Calculated properties

With r²SCAN+rVV10, we obtain for La3In3SnTe7 (R3) a computed energy gap of 1.02 eV. Calculations on Ir2Sb2ThZr (I-42d) with hybrid DFT (HSE06) yield a computed energy gap of 1.69 eV. With hybrid DFT (HSE06), we obtain for GeO6Sb2 (P312) a computed energy gap of 2.79 eV. Calculations on CdBrCl (Pna21) with hybrid DFT (HSE06) yield a computed energy gap of 3.21 eV.